Ag<sub>3</sub>PTe<sub>4</sub> (space group Pmn2<sub>1</sub>, #31) by r2SCAN with spin–orbit coupling (remark: The undoped crystal's own electrons and holes change the coefficient by 10 μV/K or more up to 10¹⁸ per cm³ at 300 K, up to 10¹⁹ at 600 K and up to 10²⁰ at 900 K, and the second set's often at heavier doping and lower temperature too. Those values hang on the gap, and on giving electrons and holes the same relaxation time. r2SCAN usually makes a gap too narrow. HSE06 gives these bands a gap of 0.52 eV) -> undoped Seebeck coefficient with scattering by density of states (900 K) -45 μV/K